We ran DFT (r2SCAN) on SNGS (Sr3Ga3NbSi2O14) (space group P321) (for T = 600 K) and found that its phononic part of the thermal conductivity for heat flow along the crystallographic a axis is 1.2 W m⁻¹ K⁻¹, its κL,b is 1.2 W m⁻¹ K⁻¹ and its κ_lat (c axis) is 1.5 W m⁻¹ K⁻¹. We ran r²SCAN+U on Cs2V4O9 (space group P42/m) (for T = 600 K) and found that its phononic part of the thermal conductivity for heat flow along the crystallographic a axis is 1.2 W m⁻¹ K⁻¹, its κL,b is 1.2 W m⁻¹ K⁻¹ and its κ_lat (c axis) is 0.53 W m⁻¹ K⁻¹. We ran r²SCAN+rVV10 on KNdSiS4 (space group P21) (for T = 300 K) and found that its phononic part of the thermal conductivity for heat flow along the crystallographic a axis is 1.1 W m⁻¹ K⁻¹, its κL,b is 1.2 W m⁻¹ K⁻¹ and its κ_lat (c axis) is 0.73 W m⁻¹ K⁻¹. When Al2Te2Se (space group Imm2) (for T = 600 K) is calculated with r²SCAN+rVV10, the lattice thermal conductivity is 3.0 W m⁻¹ K⁻¹, the lattice thermal conductivity κ_pure of isotopically pure material is 3.0 W m⁻¹ K⁻¹, the lattice thermal conductivity at a crystallite size of 100 nm is 2.2 W m⁻¹ K⁻¹, the lattice component of thermal diffusivity is 2.2 mm²/s, the volumetric heat capacity at constant volume is 1.36 MJ/(m³ K) and the heat-capacity-weighted anharmonic phonon linewidth as a percentage of frequency is 2.1. When WSb2O6 (space group P21) (at 600 K) is calculated with DFT (r2SCAN), the lattice thermal conductivity is 1.5 W m⁻¹ K⁻¹, the lattice thermal conductivity κ_pure of isotopically pure material is 1.5 W m⁻¹ K⁻¹, the lattice thermal conductivity at a crystallite size of 100 nm is 1.4 W m⁻¹ K⁻¹, the lattice component of thermal diffusivity is 0.57 mm²/s, the volumetric heat capacity at constant volume is 2.69 MJ/(m³ K) and the heat-capacity-weighted anharmonic phonon linewidth as a percentage of frequency is 5.6. We ran r²SCAN+rVV10 on NiPtS4 (space group P2/m) (at 300 K) and found that its lattice thermal conductivity is 56 W m⁻¹ K⁻¹, its lattice thermal conductivity κ_pure of isotopically pure material is 58 W m⁻¹ K⁻¹, its lattice thermal conductivity at a crystallite size of 100 nm is 21 W m⁻¹ K⁻¹, its lattice component of thermal diffusivity is 29 mm²/s, its volumetric heat capacity at constant volume is 1.95 MJ/(m³ K) and its heat-capacity-weighted anharmonic phonon linewidth as a percentage of frequency is 0.27. We ran DFT (r2SCAN) on X1-erbium monosilicate (for T = 600 K) and found that its lattice thermal conductivity is 1.7 W m⁻¹ K⁻¹, its lattice thermal conductivity κ_pure of isotopically pure material is 1.7 W m⁻¹ K⁻¹, its lattice thermal conductivity at a crystallite size of 100 nm is 1.6 W m⁻¹ K⁻¹, its lattice component of thermal diffusivity is 0.56 mm²/s, its volumetric heat capacity at constant volume is 3.08 MJ/(m³ K) and its heat-capacity-weighted anharmonic phonon linewidth as a percentage of frequency is 4.9. When Sm2US5 (space group Pnma) (at 300 K) is calculated with DFT (r2SCAN), the lattice thermal conductivity is 2.2 W m⁻¹ K⁻¹, the lattice thermal conductivity κ_pure of isotopically pure material is 2.3 W m⁻¹ K⁻¹, the lattice thermal conductivity at a crystallite size of 100 nm is 1.6 W m⁻¹ K⁻¹, the lattice component of thermal diffusivity is 1.3 mm²/s, the volumetric heat capacity at constant volume is 1.73 MJ/(m³ K) and the heat-capacity-weighted anharmonic phonon linewidth as a percentage of frequency is 2.4. We ran DFT (r2SCAN) on PbZrO4 (space group I41md) (at 300 K) and found that its phononic part of the thermal conductivity for heat flow along the crystallographic a axis is 9.6 W m⁻¹ K⁻¹, its κL,b is 9.6 W m⁻¹ K⁻¹ and its κ_lat (c axis) is 11 W m⁻¹ K⁻¹. When MgZnSeS (space group P3m1) (for T = 300 K) is calculated with DFT (r2SCAN), the phononic part of the thermal conductivity for heat flow along the crystallographic a axis is 19 W m⁻¹ K⁻¹, the κL,b is 19 W m⁻¹ K⁻¹ and the κ_lat (c axis) is 14 W m⁻¹ K⁻¹. When LiTl2CuSe4 (space group I-4) (for T = 300 K) is calculated with r²SCAN+rVV10, the lattice thermal conductivity is 2.8 W m⁻¹ K⁻¹, the lattice thermal conductivity κ_pure of isotopically pure material is 2.8 W m⁻¹ K⁻¹, the lattice thermal conductivity at a crystallite size of 100 nm is 1.4 W m⁻¹ K⁻¹, the lattice component of thermal diffusivity is 1.9 mm²/s, the volumetric heat capacity at constant volume is 1.51 MJ/(m³ K) and the heat-capacity-weighted anharmonic phonon linewidth as a percentage of frequency is 2.5. We ran DFT (r2SCAN) on SrCaO2 (space group I41/amd) (at 300 K) and found that its phononic part of the thermal conductivity for heat flow along the crystallographic a axis is 7.3 W m⁻¹ K⁻¹, its κL,b is 7.3 W m⁻¹ K⁻¹ and its κ_lat (c axis) is 7.2 W m⁻¹ K⁻¹.